{"formula": "Bi3Sb", "sg": "R3m", "xc": "r2SCAN+rVV10, quasi-harmonic to first order", "mean linear thermal expansion from 300 to 1000 K by r2SCAN [10⁻⁶/K]": 11.9, "thermal pressure coefficient at 300 K by r2SCAN [MPa/K]": 1.12, "mean Grüneisen parameter at 300 K by r2SCAN": 0.94, "mean linear thermal expansion at 300 K by r2SCAN with dispersion forces [10⁻⁶/K]": 11.97}